DFT results

compound & space group & measured & theory & remark & formation enthalpy [eV/atom] \\
\hline
MnInO(AsO4) & P21/c & - & r2SCAN+U+rVV10 & - & -1.8 \\
triclinic C22H18N4O2 & P-1 & - & r2SCAN+rVV10 & - & -0.1 \\
rhombohedral NiPtRu2 & R3m & - & SOGGA & doubtful: it includes the strain energy of another functional's geometry & 0.1 \\
orthorhombic AuCo2Y6 & Immm & - & r²SCAN & - & -0.2 \\
tetragonal Ca2Ba2As2O & I4/mmm & - & r²SCAN & - & -2.0 \\
Y2Sc5Zr & Pbam & - & r²SCAN & - & 0.1 \\
tetragonal Bi2SrO4 & I41 & - & r²SCAN & - & -1.7 \\
Hf2Mn4Ga3C3 & C2/c & - & r²SCAN & - & -0.4 \\
tetragonal SnAg4Se5 & I4/m & - & r²SCAN & - & -0.2 \\
monoclinic Sn2CoZr2 & C2/m & - & r²SCAN & - & -0.4 \\
inverse spinel diiron nickel tetraoxide & Imma & NiFe2O4 (Fd-3m): formation enthalpy -1084 kJ/mol (298 K) & r²SCAN & - & -1.6 \\
hexagonal Ta2MgN3 & P63/mcm & - & r²SCAN & - & -1.4 \\
La2NiPt4Si3 & P-4m2 & - & r²SCAN & - & -1.1 \\
tetragonal SnAuMg2Sr & I4mm & - & r²SCAN & - & -0.6 \\
triclinic MnTlNa2Cl8 & P-1 & - & r2SCAN+U+rVV10 & - & -1.4 \\
La2Ni4Ge3P & P-4m2 & - & r²SCAN & - & -0.8 \\